Computed values

[hybrid DFT (HSE06)] Li2AuAlSb2 [I-42d]: volume of the unit cell (24 atoms) = 516.0 Å³
[DFT (LDA)] Ga₂CaAs₂O₇ [No. 155]: cell volume (hexagonal axes, Z = 3) = 524.7 Å³, volume per atom = 14.57 Å³
[DFT (r2SCAN)] Mg2Nb3W5 [Cmme]: unit cell volume (160 atoms) = 2765 Å³
[DFT (PBEsol)] wolframite-type TaScO₄ [No. 13]: volume of the conventional unit cell = 138.5 Å³, number of atoms in the cell = 12
[DFT (r2SCAN)] AuCrZr₂ [No. 123]: conventional cell volume (Z = 1) = 73.11 Å³
[PW91] TaInS2 [P-6m2]: cell volume (4 atoms) = 86.14 Å³, volume per atom = 21.54 Å³
[r2SCAN+SOC] TaZr₃C [No. 221]: unit-cell volume (Z = 1) = 94.43 Å³, volume per atom = 18.89 Å³
[DFT (r2SCAN)] MgHg₃S₂Se₂ [No. 35]: cell volume (16 atoms) = 429.7 Å³, volume per atom = 26.86 Å³
[PET-OMAD-S (machine-learned potential)] ordered In₀.₂₅Ga₀.₇₅N [No. 6]: unit-cell volume (8 atoms) = 98.87 Å³, volume per atom = 12.36 Å³
[DFT (r2SCAN)] Bi₄O₄Se₃ [No. 38]: cell volume V = 436.5 Å³, number of formula units Z = 2
[DFT (r2SCAN)] PtCaO₃ [No. 63]: conventional cell volume (20 atoms) = 228.4 Å³
[rev-vdW-DF2] TaHfO₄ [No. 10]: volume of the conventional unit cell = 77.62 Å³, number of atoms in the cell = 6